Crystal; Space group; Method; Result
Lu4NiGa12; Im-3m; DFT (r2SCAN); "number of 5d electrons per lutetium atom in filled states 2.5; occupied Lu 5d band center relative to the Fermi level -3.17 eV; number of 4f electrons per lutetium atom in filled states 14; occupied Lu 4f band center relative to the Fermi level -5.20 eV; number of 3d electrons per nickel atom in filled states 8.9; occupied Ni 3d band center relative to the Fermi level -2.53 eV"
C4H10Cl4O2W; Cc; r2SCAN+rVV10; "number of 2p electrons per oxygen atom in filled states 4.1; VBM-referenced center of mass of the occupied O 2p partial DOS -6.52 eV; number of 3p electrons per chlorine atom in filled states 5.4; VBM-referenced center of mass of the occupied Cl 3p partial DOS -3.70 eV"
Ca4Mg4Fe3H22; P-43m; DFT (r2SCAN); "number of 3d electrons per iron atom in filled states 7.3; VBM-referenced center of mass of the occupied Fe 3d partial DOS -0.72 eV; number of 1s electrons per hydrogen atom in filled states 1.5; VBM-referenced center of mass of the occupied H 1s partial DOS -3.58 eV"
Ho6MnTe2; P-62m; r2SCAN+rVV10; "number of 5d electrons per holmium atom in filled states 2.2; occupied Ho 5d band center relative to the Fermi level -1.73 eV; number of 3d electrons per manganese atom in filled states 5.6; occupied Mn 3d band center relative to the Fermi level -2.72 eV; number of 5s electrons per tellurium atom in filled states 1.6; occupied Te 5s band center relative to the Fermi level -12.73 eV"
monoclinic K2SnBr6; -; r2SCAN+rVV10; "number of 3p electrons per potassium atom in filled states 6.0; VBM-referenced center of mass of the occupied K 3p partial DOS -11.82 eV; number of 5s electrons per tin atom in filled states 1.2; VBM-referenced center of mass of the occupied Sn 5s partial DOS -7.14 eV; number of 5p electrons per tin atom in filled states 1.9; number of 4p electrons per bromine atom in filled states 5.4"
SrLaAl3O7; Cmm2; DFT (r2SCAN); "number of 2p electrons per oxygen atom in filled states 5.2; VBM-referenced center of mass of the occupied O 2p partial DOS -1.70 eV"
NaCa2C3H; P4/mbm; DFT (r2SCAN); "number of 2p electrons per carbon atom in filled states 3.6; VBM-referenced center of mass of the occupied C 2p partial DOS -4.11 eV; number of 1s electrons per hydrogen atom in filled states 1.6; VBM-referenced center of mass of the occupied H 1s partial DOS -3.97 eV"
ZnIn6Sn2; C2/m; DFT (r2SCAN); "number of 3d electrons per zinc atom in filled states 10; occupied Zn 3d band center relative to the Fermi level -7.61 eV; number of 5s electrons per indium atom in filled states 1.4; occupied In 5s band center relative to the Fermi level -4.45 eV; number of 5p electrons per indium atom in filled states 1.7; occupied In 5p band center relative to the Fermi level -3.69 eV"
Sc5Co2Ir; I4/mcm; DFT (r2SCAN); "number of 3d electrons per scandium atom in filled states 1.8; occupied Sc 3d band center relative to the Fermi level -1.88 eV; number of 3d electrons per cobalt atom in filled states 8.0; occupied Co 3d band center relative to the Fermi level -1.89 eV; number of 5d electrons per iridium atom in filled states 8.2; occupied Ir 5d band center relative to the Fermi level -2.89 eV"
ScAsO4; Cmcm; DFT (r2SCAN); "number of 2p electrons per oxygen atom in filled states 5.0; VBM-referenced center of mass of the occupied O 2p partial DOS -2.52 eV"
V2Ni9Zn; P4/mmm; DFT (r2SCAN); "number of 3d electrons per vanadium atom in filled states 3.9; occupied V 3d band center relative to the Fermi level -3.12 eV; number of 3d electrons per nickel atom in filled states 8.9; occupied Ni 3d band center relative to the Fermi level -2.42 eV; number of 3d electrons per zinc atom in filled states 10; occupied Zn 3d band center relative to the Fermi level -7.47 eV"
C12H8BrFO; Cc; r2SCAN+rVV10; "number of 2p electrons per carbon atom in filled states 2.8; VBM-referenced center of mass of the occupied C 2p partial DOS -5.08 eV; number of 1s electrons per hydrogen atom in filled states 0.7; VBM-referenced center of mass of the occupied H 1s partial DOS -6.16 eV; number of 2p electrons per oxygen atom in filled states 4.3; VBM-referenced center of mass of the occupied O 2p partial DOS -5.14 eV"